1. triclinic C12H16N2OS in P-1: r2SCAN+rVV10 shifted to the HSE06 gap long-wavelength refractive index 1.74, clamped-ion dielectric permittivity ε(∞) 3.04, index of refraction n for 589 nm light 1.78, optical birefringence (λ → ∞) 0.113, birefringence (λ = 589 nm) 0.124, Abbe value 25
2. monoclinic C11H11BrN2O2 in P21: r2SCAN+rVV10 m*_DOS (electrons) 7.6 m_e, 300 K effective density of conduction-band states N_C 5.3e+20 per cm³, spacing of the two lowest CBs 0.00 eV, hole eff. mass 2.8 m_e, hole density-of-states effective mass 3.5 m_e, effective density of states in the valence band at 300 K 1.6e+20 per cm³